Calculated properties

[PBEsol] MgZnSn in F-43m: elastic constant C44 = 27.84 GPa, Drude plasma energy (mean over directions) = 4.877 eV, resistivity times mean free path, ρλ (mean over directions) = 19.94 10⁻¹⁶ Ω m², Poisson's ratio (Hill average) = 0.302, longitudinal speed of sound in a polycrystal = 4.057 km/s, transverse speed of sound in a polycrystal = 2.161 km/s
[PET-OMAD-S (machine-learned potential)] Cd2HgSeTe2 in P3m1: elastic constant C44 = 11.75 GPa, Poisson's ratio (Hill average) = 0.355, longitudinal speed of sound in a polycrystal = 3.082 km/s, transverse speed of sound in a polycrystal = 1.462 km/s, elastic Debye temperature = 153.8 K
[HSE06] MgNbNi2 in Fm-3m: elastic constant C44 = 62.60 GPa, Poisson's ratio (Hill average) = 0.353, longitudinal speed of sound in a polycrystal = 5.666 km/s, transverse speed of sound in a polycrystal = 2.697 km/s, elastic Debye temperature = 376.5 K
[PBEsol] HgZnSeTe in P3m1: elastic constant C44 = 15.13 GPa, Poisson's ratio (Hill average) = 0.343, longitudinal speed of sound in a polycrystal = 3.229 km/s, transverse speed of sound in a polycrystal = 1.577 km/s, elastic Debye temperature = 173.0 K